Simulation summary

We ran r2SCAN on GaO6Sm3 (space group Cmc2_1) (remark: signs depend on the cell's orientation) and found that its second-order nonlinear coefficient d33 is -2.20 pm/V, its second-order nonlinear coefficient d31 is 1.39 pm/V and its second-order nonlinear coefficient d32 is 1.07 pm/V.

When AgBiCr4O14 (space group I4) is calculated with r2SCAN (remark: signs depend on the cell's orientation), the second-order nonlinear coefficient d33 is -10.2 pm/V and the second-order nonlinear coefficient d31 is -2.24 pm/V.

When BaK4O9Si3 (space group Ama2) is calculated with r2SCAN (remark: signs depend on the cell's orientation), the second-order nonlinear coefficient d33 is -0.61 pm/V, the second-order nonlinear coefficient d31 is 0.21 pm/V and the second-order nonlinear coefficient d32 is 0.07 pm/V.

When sillenite-type bismuth silicon oxide is calculated with r2SCAN (remark: signs depend on the cell's orientation), the second-order nonlinear coefficient d14 is 1.23 pm/V.

When BO9Sm3W (space group P6_3) is calculated with r2SCAN (remark: signs depend on the cell's orientation), the second-order nonlinear coefficient d33 is -1.26 pm/V and the second-order nonlinear coefficient d31 is 0.31 pm/V.

When Sn4TeS3 (space group Pm) is calculated with r2SCAN (remark: signs depend on the cell's orientation), the second-order nonlinear coefficient d12 is 146 pm/V, the second-order nonlinear coefficient d33 is 114 pm/V, the second-order nonlinear coefficient d11 is 82.4 pm/V, the second-order nonlinear coefficient d32 is -60.6 pm/V, the second-order nonlinear coefficient d31 is -48.4 pm/V and the second-order nonlinear coefficient d13 is -8.63 pm/V.

When chalcopyrite beryllium silicon nitride is calculated with r2SCAN (remark: signs depend on the cell's orientation), the second-order nonlinear coefficient d14 is 1.55 pm/V.

We ran r2SCAN on Ba5O14Sc6 (space group Cmc2_1) (remark: signs depend on the cell's orientation) and found that its second-order nonlinear coefficient d31 is 1.40 pm/V, its second-order nonlinear coefficient d32 is -1.18 pm/V and its second-order nonlinear coefficient d33 is -0.10 pm/V.

We ran r2SCAN on MgInAlTe4 (space group I-4) (remark: signs depend on the cell's orientation) and found that its second-order nonlinear coefficient d14 is 49.2 pm/V and its second-order nonlinear coefficient d31 is -17.0 pm/V.

When In3ZrF7 (space group P1) is calculated with r2SCAN (remark: signs depend on the cell's orientation), the second-order nonlinear coefficient d32 is -1.24 pm/V, the second-order nonlinear coefficient d22 is 1.22 pm/V, the second-order nonlinear coefficient d13 is -1.00 pm/V and the second-order nonlinear coefficient d12 is -0.26 pm/V.

When half-Heusler AsIrTi (space group F-43m) is calculated with r2SCAN (remark: signs depend on the cell's orientation), the second-order nonlinear coefficient d14 is -182 pm/V.

When FeNb2PdSn2 (space group I-42d) is calculated with r2SCAN (remark: signs depend on the cell's orientation), the second-order nonlinear coefficient d14 is -228 pm/V.